Ni2Si2Zr (I4/mmm), -2.25% biaxial strain parallel to (110), zero out-of-plane strain by GAM => minimum optical phonon frequency ω_min at the Γ point (imaginary modes negative) 236.4 cm⁻¹